First-principles data

At the PET-OMat-S (machine-learned potential) level, GaAl4AsSb4 (No. 160) shows a unit-cell volume (hexagonal axes) of 870.0 Å³, a number of formula units Z of 3 and a volume per atom of 29.00 Å³.

According to PET-OMat-S (machine-learned potential), PdCoB2 (No. 31) has a unit-cell volume (8 atoms) of 73.38 Å³.

At the PET-MAD-S 1.6 (machine-learned potential) level, Zr3GeO8 (No. 121) shows a unit-cell volume of 263.8 Å³ and a number of atoms in the cell of 24.

According to DFT (LDA), In2CS (No. 160) has a unit-cell volume (hexagonal axes, 12 atoms) of 238.2 Å³.

At the MACE-MPA-0 (machine-learned potential) level, YScTa2O8 (P1) shows a unit-cell volume of 141.6 Å³, a number of atoms in the cell of 12 and a volume per atom of 11.80 Å³.

At the DFT-r2SCAN level, CaVAsO6 (No. 8) shows a unit-cell volume (Z = 2) of 257.2 Å³ and a volume per atom of 14.29 Å³.

According to EAM (force field), CoNi5 (No. 189) has a unit-cell volume (6 atoms) of 66.03 Å³.

According to DFT-r2SCAN, BaSrPd (Imma) has a unit-cell volume of 512.9 Å³, a number of atoms in the cell of 12 and a volume per atom of 42.74 Å³.

According to DFT-PBEsol, Li4Al2GaBSe8 (No. 5) (remark: doubtful: it relaxed to a cell whose proportions differ from the given one's by over 8%) has a unit-cell volume (32 atoms) of 693.8 Å³.

According to r2SCAN+rVV10, Cu3Au-type PdAu3 has a unit-cell volume of 66.21 Å³ and a number of atoms in the cell of 4.

According to DFT-PBE, Mo3Al8 (C2/m) has a unit-cell volume (Z = 2) of 334.0 Å³.

According to HISS, KCdSbI5Br (No. 1) has a unit-cell volume (9 atoms) of 389.6 Å³.

According to DFT-PBEsol, TaRu3Co2 (No. 187) has a unit-cell volume of 78.86 Å³ and a number of formula units Z of 1.

At the DFT (LDA) level, In2PI (No. 187) shows a unit-cell volume of 277.7 Å³, a number of atoms in the cell of 8 and a volume per atom of 34.71 Å³.

At the SCAN level, MgLaNi2As2 (No. 164) shows a unit-cell volume of 102.1 Å³, a number of formula units Z of 1 and a volume per atom of 17.01 Å³.

At the SevenNet-0 (machine-learned potential) level, MnZnGa (No. 129) shows a unit-cell volume (Z = 2) of 91.52 Å³.

At the HSEsol level, SrPdZnAl2 (No. 107) shows a unit-cell volume (Z = 2) of 201.4 Å³ and a volume per atom of 20.14 Å³.

According to DFT-r2SCAN, Rh2Pt4Sb (No. 12) has a unit-cell volume of 216.6 Å³ and a number of atoms in the cell of 14.

According to DFT-PBEsol, Hf2ZrNiPd3As4 (Cm) has a unit-cell volume (Z = 2) of 417.8 Å³.

According to DFT (LDA), YPb2NbO6 (No. 12) has a unit-cell volume (20 atoms) of 277.7 Å³.

According to Stillinger-Weber (force field), Cd2Zn3SeTe4 (R3m) has a unit-cell volume (hexagonal axes) of 878.8 Å³ and a number of formula units Z of 3.

According to r2SCAN+rVV10, wurtzite indium(III) antimonide has a unit-cell volume (4 atoms) of 138.7 Å³.

According to rev-vdW-DF2, AuAsS (Pca21) has a unit-cell volume (12 atoms) of 263.0 Å³ and a volume per atom of 21.92 Å³.

According to DFT-r2SCAN, PdPtCu (I4mm) has a unit-cell volume (Z = 2) of 83.58 Å³.